Computed values

- HfGeSe (space group P4/nmm): r2SCAN meta-GGA density 9.74 g/cm³, energy above competing phases -30 meV/atom, cohesive energy 5.33 eV/atom, states at Fermi level 0.11 per eV per atom [observed: density = 9.8 g/cm³ (tetragonal, X-ray density from lattice parameters)]
- Pa(PO4)F2 (space group Pmmn): r²SCAN+rVV10 density 4.38 g/cm³
- ScFeAl (space group Cmcm): r2SCAN meta-GGA density 4.37 g/cm³, energy above competing phases 0 meV/atom, cohesive energy 4.47 eV/atom, states at Fermi level 0.58 per eV per atom
- GdTiNbO6 (space group Pnc2): r2SCAN meta-GGA density 6.07 g/cm³, energy above competing phases 8 meV/atom, cohesive energy 6.95 eV/atom